Calculated properties

Mg4SnTe4Se (space group Cm) / HSE06 / mean atomic volume 33.9 Å^3/atom